Simulation summary

Co6GeSi (space group P4/mmm) by DFT (r2SCAN) => net magnetization 1.1 Bohr magnetons per atom
GaCrO3 (20-1) (space group C2/m) by DFT (r2SCAN) => surface formation energy 1.1 J/m²
K2GeSeS2 (space group C2/m) by r2SCAN+rVV10 => calculated band gap Eg 2.1 eV
Nb5Bi (space group Cmmm) by DFT (r2SCAN) => net magnetization 0.0 Bohr magnetons per atom
BiScTeO6 (space group P-31c) by DFT (r2SCAN) => B0 139 GPa
Sr2LaNbN4 (space group Pmn21), at 300 K by DFT (r2SCAN) => κ_lat 7.0 W/m-K, lattice thermal conductivity κ_pure of isotopically pure material 7.0 W/m-K, lattice thermal conductivity at a grain size of 100 nm 4.3 W/m-K, lattice thermal diffusivity 4.0 mm²/s, volumetric heat capacity at constant volume 1.73 MJ/(m³ K), heat-capacity-weighted relative anharmonic linewidth (% of phonon frequency) 1.9
YCuMgSe3 (space group P21/m) by DFT (r2SCAN) => electron m* (∥ a) 0.29 mₑ, effective electron mass in the b direction 0.39 mₑ, out-of-plane (⊥ ab) electron effective mass m* 1.4 mₑ
Lu2TaBiO8 (space group C2) by DFT (r2SCAN) => theoretical density 9.786 g cm⁻³, average nearest-neighbor distance 2.009 Å, length of lattice vector a 7.131 Å, cell length b 10.91 Å, c 5.134 Å, β (conventional cell) 132.5 degrees
SrNiC2 (space group Amm2) by r2SCAN + spin-orbit coupling => VB spin splitting 120 meV, valence-band spin-splitting strength αv 0.63 eV Å, spin-splitting energy ΔE (CB) 0.00 meV, linear spin-splitting coefficient of the conduction band 0.07 eV Å
ThAu2In (space group Fm-3m) by DFT (r2SCAN) => shear modulus 22 GPa, Young's modulus of elasticity 63 GPa
SmRuGe (001) (space group P4/nmm) by DFT (r2SCAN) => surface formation energy 0.6 J/m²
PdAg3Zn4 (space group Pmna) by DFT (r2SCAN) => mean atomic volume 15 Å³ per atom
YCuS2 (space group P-421m) by DFT (r2SCAN) => energy spacing of the two uppermost valence bands 0.00 eV
Ni2Pd3Pt3 (space group Immm) by DFT (r2SCAN) => Ni 3d PDOS at EF (states/eV/Ni atom) 0.88, Pd 4d PDOS at EF (states/eV/Pd atom) 0.58, Pt 5d PDOS at EF (states/eV/Pt atom) 0.67
RbCa2CeCl8 (space group P2/m) by hybrid DFT (HSE06) => calculated Eg^dir 4.86 eV
KPtIO6 (space group P312) by DFT (r2SCAN) => me* 2.70 mₑ